rhombohedral NiPd in No. 166 by SevenNet-l3i5 (machine-learned potential) → volume of the conventional unit cell (hexagonal axes, 6 atoms) 80.55 Å³
monoclinic CaY₂S₃O in No. 8 by HSE → unit-cell volume (Z = 2) 319.9 Å³
monoclinic In₄B₃P₇ in No. 8 by GGA-PBE → cell volume V (28 atoms) 532.4 Å³
Ti5B4N3 in P-3m1 by r²SCAN → unit-cell volume 108.1 Å³, number of atoms in the cell 12
rhombohedral Ag₂ZrCl₆ in No. 148 by r²SCAN+rVV10 → cell volume V (hexagonal axes, Z = 3) 651.8 Å³, volume per atom 24.14 Å³
monoclinic Ba₁₅Ti₂₄SnO₆₄ in No. 8 by r²SCAN → volume of the conventional unit cell 3008 Å³, number of formula units Z 2
tetragonal Ta₅Au in No. 123 by r²SCAN → cell volume (6 atoms) 107.2 Å³
trigonal GaAl₂N₃ in No. 164 by PBE+D3(BJ) → cell volume 123.4 Å³, number of formula units Z 2
tetragonal Li₁₄Mg₄Cd₂ZnSi₇Te₂₈ in No. 82 by r²SCAN → unit cell volume (112 atoms) 3442 Å³, volume per atom 30.73 Å³
orthorhombic Au₃Pb in No. 59 by r²SCAN → cell volume (Z = 2) 170.3 Å³
6R-TaS₂ in No. 160 by DFT-LDA → volume of the unit cell (hexagonal axes, 18 atoms) 322.1 Å³
tetradymite-type Sb₂SeTe₂ by HSE06+D3(BJ) → unit cell volume (hexagonal axes, Z = 3) 430.2 Å³
monoclinic Mg₂Cr₅C₃ in No. 11 by r²SCAN → volume of the conventional unit cell (Z = 8) 932.0 Å³
tetragonal RhPd₆Ag in No. 123 by r²SCAN → cell volume V (Z = 1) 121.0 Å³, volume per atom 15.13 Å³
orthorhombic Ir₂Ni in No. 63 by GGA-PBEsol → volume of the conventional unit cell (Z = 4) 155.4 Å³
orthorhombic Hf(CN₂)₂ in No. 60 by HSE → unit cell volume (28 atoms) 462.0 Å³